First-principles data

Within r2SCAN and r2SCAN+rVV10, CuCsS4 (P212121, no. 19) is found to have a clamped-ion dielectric permittivity ε(∞) of 5.04, an ionic part of the relative permittivity of 1.83, an index of refraction of 2.25, a linear birefringence of 0.652, a sub-gap reflectivity R of 0.147 and a high-frequency polarizability α_∞ of 20.9 Å³ per formula unit.
α-RbN3 was studied in r2SCANh, where its clamped-ion dielectric permittivity ε(∞) equals 2.42, its minimum optical phonon frequency at q = 0 equals 69 cm⁻¹ and its max. Gamma-point phonon frequency (incl. LO/TO splitting) equals 2189 cm⁻¹.